Computed values

When Rh3IrAl4 [Pmmm] is calculated with r²SCAN, the theoretical energy gap is 0.00 eV.